Calculated properties

compound, theory, remark, result
amorphous Ni53Ir29N13Si5, r2SCAN meta-GGA, a learned potential made the glass; this method failed its lab check, total thermal conductivity λ at T = 100 K 2.33 W/m·K; total thermal conductivity λ at T = 150 K 3.36 W/m·K; total thermal conductivity λ at T = 200 K 4.36 W/m·K; total thermal conductivity λ at T = 250 K 5.33 W/m·K; total thermal conductivity λ at T = 400 K 8.24 W/m·K; total thermal conductivity λ at T = 500 K 10.2 W/m·K
Mo₅₁Si₄₉ glass, r2SCAN meta-GGA, a learned potential made the glass; this method failed its lab check, total thermal conductivity λ at T = 600 K 7.93 W/m·K
Mo₀.₇N₀.₃ glass, r2SCAN meta-GGA, a learned potential made the glass; some cells are partly ordered; this method failed its lab check, total thermal conductivity λ at T = 100 K 1.91 W/m·K; total thermal conductivity λ at T = 150 K 2.72 W/m·K; total thermal conductivity λ at T = 200 K 3.49 W/m·K; total thermal conductivity λ at T = 250 K 4.25 W/m·K; total thermal conductivity λ at T = 400 K 6.54 W/m·K; total thermal conductivity λ at T = 500 K 8.09 W/m·K